Within DFT (r2SCAN), PbTi4C2Se (space group P-6m2) is found to have a volume of 14.6 Å³/atom.
PbCuTm (space group P6_3mc) was studied in DFT (r2SCAN), where its resistivity times mean free path along worst axis equals 120 ×10⁻¹⁶ Ω m².
Within DFT (r2SCAN), SnPd4Mg (space group C2/m) is found to have an interband ε2 (0.5 eV) of 62, an interband ε2 (0.75 eV) of 32, an interband ε2 (1 eV) of 23, an interband ε2 (1.25 eV) of 14, an interband ε2 (1.5 eV) of 12 and an interband ε2 (2 eV) of 11.
A neutral La-on-In antisite in La3Rh2CuIn3 (space group P31m) (27-atom cell, from the pure elements) was studied in hybrid DFT (HSE06) (remark: doubtful: it includes the strain energy of another functional's geometry), where its formation energy equals 0.78 eV.
Conduction-band electrons in GaKH2 (space group Cmcm) was studied in HSE06 + spin-orbit coupling, where its Seebeck coefficient at 600 K (doping 1e+18 per cm³) equals -441 μV/K, its Seebeck coefficient at 600 K (doping 1e+19 per cm³) equals -249 μV/K and its Seebeck coefficient at 600 K (doping 1e+20 per cm³) equals -101 μV/K.
Ga7Fe5Sc (space group Imm2) was studied in DFT (r2SCAN), where its plasma frequency equals 3.25 eV, its rms Fermi velocity equals 3.73 ×10⁵ m/s, its resistivity times mean free path equals 20.2 ×10⁻¹⁶ Ω m², its lowest plasma frequency equals 2.87 eV, its highest plasma frequency equals 3.81 eV and its resistivity times mean free path along best axis equals 15.3 ×10⁻¹⁶ Ω m².
Within r2SCAN+U+rVV10, Cs3Ag2NiCl9 (space group P-3m1) is found to have an electrons per atom (filled shells, Cs 5p) of 6.0, a band centre from the Fermi level (filled shells, Cs 5p) of -6.42 eV, an electrons per atom (filled shells, Ag 4d) of 9.6, a band centre from the Fermi level (filled shells, Ag 4d) of -3.38 eV, an electrons per atom (filled shells, Ni 3d) of 8.3 and a band centre from the Fermi level (filled shells, Ni 3d) of -3.76 eV.
The Se vacancy in Cd3MgSe4 (space group P-43m) was studied in hybrid DFT (HSE06), where its transition level above valence band (+2/0) equals 1.35 eV and its transition level below conduction band (+2/0) equals 0.68 eV.
Within DFT (PBEsol), SrNaSb (space group F-43m) is found to have a lowest optical phonon at the zone centre (negative if imaginary) of 126.9 cm⁻¹, a mean electronic relative permittivity of 6.803, a mean lattice thermal conductivity at 300 K of 2.778 W/(m K), a mean lattice thermal conductivity at 300 K with a single isotope of each element of 2.785 W/(m K), a long-wavelength refractive index (mean over directions) of 2.608 and a birefringence (extraordinary less ordinary index) of 0.000.
Hf2O(011) surface (space group Pnnm) was studied in DFT (r2SCAN), where its surface energy equals 1.91 J/m2.
Within DFT (r2SCAN), Sn2InBa (space group Pnma) is found to have a states at the Fermi level of 0.35 per eV per atom.
Within DFT (r2SCAN), Li2BaMgP2O8 (space group P-3) (T = 600 K) is found to have a cubic forces at classical thermal displacements percent of harmonic of 20, a four phonon percent of heat carrying phonons scattering of 17 and a tunnelling percent of conductivity of 32.
Within DFT (r2SCAN), K4BaSi3O9 (space group Ama2) is found to have a refractive indices for light polarised (along a) of 1.603, a refractive indices for light polarised (along b) of 1.605 and a refractive indices for light polarised (along c) of 1.601.
Ca3AgCs4F12 (space group Im-3m) was studied in hybrid DFT (HSE06), where its calculated band gap equals 2.39 eV.
Within DFT (r2SCAN), cerium fluorosulfide (space group P4/nmm) is found to have a mean Bader basin volume (Ce) of 18.0 Å³, a mean Bader basin volume (S) of 25.5 Å³ and a mean Bader basin volume (F) of 11.9 Å³.
Mg2SrSi2 (space group I4/mmm) was studied in DFT (r2SCAN), where its states at the Fermi level per eV per atom of its element (Sr 4d) equals 0.27 and its states at the Fermi level per eV per atom of its element (Si 3p) equals 0.25.
NaYbFeO3 (space group C2/m) was studied in r2SCAN+U, where its sizes of spin moments (with spin-orbit coupling, Yb) equals 0.77 μB, its sizes of spin moments (with spin-orbit coupling, Fe) equals 3.45 μB and its net spin moment (with spin-orbit coupling) equals 4.91 μB per formula unit.
Within r2SCAN+U+rVV10, C6H18Mn2O16 (space group P-1) is found to have a Curie Weiss temperature of 0.21 K.
Pt4RhV (space group Cmc2_1) was studied in r2SCAN + spin-orbit coupling, where its orbital moments (spins along a, V) equals 0.011 μB.
The (100) surface of Pt7Cu (space group Fm-3m) (ending in 4 Pt over Pt3Cu) was studied in DFT (r2SCAN), where its work function equals 5.73 eV.
Ag2SrSi2 (space group I4/mmm) was studied in DFT (r2SCAN), where its states at the Fermi level equals 0.28 per eV per atom.
Zr7N8 (space group P-1) (element: N, hole: whole) was studied in r2SCAN, with a whole hole, where its first inflection of the N K edge with a whole hole equals 397.2 eV, its first peak of the N K edge with a whole hole equals 399.7 eV, its cross-section at the first peak of the N K edge with a whole hole equals 1.270 Mb and its tallest peak of the N K edge with a whole hole equals 403.3 eV.
Ti6NiSr18Si2O36 (space group Fmmm) was studied in DFT (r2SCAN) (remark: without LO-TO splitting), where its highest zone-center phonon frequency equals 846 cm-1.
Within DFT (r2SCAN), BaMgNiGa2 (space group P4/mmm) is found to have a permittivity at 633 nm (ε1) of 6.0 and a permittivity at 633 nm (ε2) of 27.